* SrMg (Cmcm): r²SCAN V/N 39.4 A^3/atom
* BaNi2Si (Pmmn), dilute As solute: r²SCAN (remark: it replaces Si; with a chemical potential of -1.82 eV for the replaced atom) solution energy referenced to the solute's elemental chemical potential -1.99 eV